Cs₂PuCl₆ (P-3m1, no. 164); r2SCAN+U; plutonium site moment 3.86 Bohr magnetons
Mg₂CoF₆ (R3, no. 146); r2SCAN+U; cobalt site moment 2.63 Bohr magnetons